Simulation summary

Sc8Te in P-62m by r2SCAN meta-GGA → real part of the relative permittivity at 633 nm -0.43, ε″(633 nm) 22
film of CuGaSe2 (110) [I-42d] on TiPtSn (110) [F-43m] by r2SCAN+rVV10 → work of separation W_sep 1.63 J/m2, shortest interfacial contact distance 2.52 angstrom, interface dipole Δ 0.41 eV